Al$_{2}$S$_{2}$Te (space group I4$_{1}$md, #109)
functional: HSE
unit cell volume (Z = 4): 513.6 Å³
volume per atom: 25.68 Å³

Ag3SI (space group R3)
functional: r²SCAN
unit cell volume (hexagonal axes): 354.4 Å³
number of atoms in the cell: 15

TiIr$_{2}$NiSi$_{4}$ (space group Pm, #6)
functional: SevenNet-l3i5 (machine-learned potential)
remark: doubtful: it relaxed to a cell whose proportions differ from the given one's by over 8%
unit cell volume: 112.7 Å³
number of atoms in the cell: 8

In2SeS (space group P-6m2)
functional: PET-OMat-S+D3(BJ) (machine-learned potential)
unit cell volume: 222.3 Å³
number of formula units Z: 2

Sc4GeSe3 (space group P2/c)
functional: GGA-PBEsol
unit cell volume (16 atoms): 318.7 Å³

BaAg3Sb2 (space group P-3m1)
functional: r²SCAN+rVV10
unit cell volume (Z = 1): 153.4 Å³

GaAl4N5 (space group Immm)
functional: GGA-PBEsol
unit cell volume (20 atoms): 170.2 Å³

VMo$_{2}$C$_{2}$ (space group R$\bar{3}$m, #166)
functional: GGA-PBEsol
unit cell volume (hexagonal axes, 15 atoms): 162.3 Å³
volume per atom: 10.82 Å³

Nb$_{5}$MoC$_{6}$ (space group P$\bar{6}$2m, #189)
functional: HSE
unit cell volume: 134.0 Å³
number of formula units Z: 1

InAlZnO$_{4}$ (space group R3m, #160)
functional: DFT-LDA
unit cell volume (hexagonal axes): 229.6 Å³
number of atoms in the cell: 21

MgCd$_{2}$SnO$_{4}$ (space group P3m1, #156)
functional: MACE-MPA-0 (machine-learned potential)
unit cell volume: 127.9 Å³
number of formula units Z: 1
volume per atom: 15.99 Å³

K$_{2}$ZnO$_{2}$ (space group Ibam, #72)
functional: r²SCAN
unit cell volume: 333.8 Å³
number of formula units Z: 4
volume per atom: 16.69 Å³

CaCuO2 (space group P4/mmm)
functional: RPBE
unit cell volume (Z = 1): 50.03 Å³

PbZn4S2Te3 (space group Cm)
functional: HSE
unit cell volume (20 atoms): 553.7 Å³
volume per atom: 27.68 Å³

cubic BaMoO$_{3}$
functional: WC
unit cell volume: 65.26 Å³
number of formula units Z: 1

K$_{2}$PI$_{5}$ (space group I4mm, #107)
functional: DFT-LDA
unit cell volume: 617.0 Å³
number of formula units Z: 2

Ba2YNbO6 (space group Fm-3m)
functional: r²SCAN
unit cell volume: 605.2 Å³
number of atoms in the cell: 40
volume per atom: 15.13 Å³

Hg$_{6}$S$_{2}$Se$_{3}$Te (space group P3m1, #156)
functional: Stillinger-Weber (force field)
unit cell volume: 334.5 Å³
number of formula units Z: 1
volume per atom: 27.87 Å³

silicon (space group Pm$\bar{3}$m, #221)
functional: GFN1-xTB (tight binding)
unit cell volume: 17.43 Å³
number of atoms in the cell: 1

V$_{3}$Ir$_{2}$ (space group P4/mmm, #123)
functional: GGA-PBEsol
unit cell volume: 133.9 Å³
number of atoms in the cell: 10

GeSi$_{3}$ (space group R3m, #160)
functional: GFN1-xTB (tight binding)
unit cell volume (hexagonal axes): 270.4 Å³
number of atoms in the cell: 12

HfGe2 (space group P4/nmm)
functional: r²SCAN
unit cell volume: 111.7 Å³
number of atoms in the cell: 6
volume per atom: 18.61 Å³

NaMgBO$_{3}$ (space group C2/c, #15)
functional: r²SCAN
unit cell volume (24 atoms): 237.4 Å³
volume per atom: 9.890 Å³

GaAl (space group R$\bar{3}$m, #166)
functional: GGA-PBE
unit cell volume (hexagonal axes): 105.8 Å³
number of formula units Z: 3

Y$_{2}$ScAl$_{2}$InN$_{6}$ (space group C2/m, #12)
functional: PET-OMat-S (machine-learned potential)
unit cell volume: 288.6 Å³
number of formula units Z: 2

HfSe (space group P-6m2)
functional: PBEsol+SOC
unit cell volume: 37.50 Å³
number of atoms in the cell: 2

Pb$_{2}$Zn$_{3}$S$_{4}$Se (space group R3m, #160)
functional: PET-OMAD-S (machine-learned potential)
unit cell volume (hexagonal axes, 30 atoms): 739.1 Å³

tungsten trioxide (space group Pm$\bar{3}$m, #221)
functional: GGA-PBEsol
unit cell volume: 54.31 Å³
number of formula units Z: 1

InSn2F5 (space group P-1)
functional: r²SCAN
unit cell volume (16 atoms): 319.8 Å³

KCaSb (space group P4/nmm, #129)
functional: PBEsol+D3(BJ)
unit cell volume: 213.7 Å³
number of formula units Z: 2
volume per atom: 35.62 Å³

ZnSnAsSb (space group Cc, #9)
functional: PET-OMAD-S (machine-learned potential)
unit cell volume (16 atoms): 445.5 Å³

Ta$_{24}$W$_{7}$Pt (space group Fm$\bar{3}$m, #225)
functional: r²SCAN
unit cell volume (Z = 4): 2216 Å³